PuHBr2 (P63/mmc) | r2SCAN+rVV10 | nearest neighbours (Pu–H): 2.27 Å | nearest neighbours (Pu–Br): 2.99 Å
Zr6FeSb2 (P-62m) | r2SCAN | nearest neighbours (Zr–Fe): 2.62 Å | nearest neighbours (Zr–Sb): 3.00 Å
NiCmO3 (Pnma) | r2SCAN+U | nearest neighbours (Ni–O): 1.96 Å | nearest neighbours (Cm–O): 2.31 Å
CrSb3(PO4)6 (R3) | r2SCAN+U | nearest neighbours (P–O): 1.49 Å | nearest neighbours (Sb–O): 1.95 Å | nearest neighbours (Cr–O): 1.96 Å
PtCu7Zn4 (P-1) | r2SCAN | nearest neighbours (Cu–Cu): 2.54 Å | nearest neighbours (Cu–Zn): 2.54 Å | nearest neighbours (Pt–Zn): 2.58 Å
MnTeSe (P3m1) | r2SCAN+rVV10 | nearest neighbours (Mn–Se): 2.51 Å | nearest neighbours (Mn–Te): 2.70 Å
Y2Ni5C3 (P4/mbm) | r2SCAN | nearest neighbours (C–C): 1.37 Å | nearest neighbours (Ni–C): 1.84 Å | nearest neighbours (Y–C): 2.71 Å
AgTiF6 (C2/m) | r2SCAN+rVV10 | nearest neighbours (Ti–F): 1.83 Å | nearest neighbours (Ag–F): 2.09 Å
Li2ReF6 (P42/mnm) | r2SCAN | nearest neighbours (Re–F): 1.96 Å | nearest neighbours (Li–F): 1.99 Å
Fe3Ni12Ge (P4/mmm) | r2SCAN | nearest neighbours (Ni–Ni): 2.47 Å | nearest neighbours (Fe–Ni): 2.48 Å | nearest neighbours (Ni–Ge): 2.49 Å
Zr4CoNi (I422) | r2SCAN | nearest neighbours (Co–Ni): 2.68 Å | nearest neighbours (Zr–Ni): 2.73 Å
Li4AmSb2 (R-3m) | r2SCAN | nearest neighbours (Li–Sb): 2.71 Å | nearest neighbours (Li–Am): 3.37 Å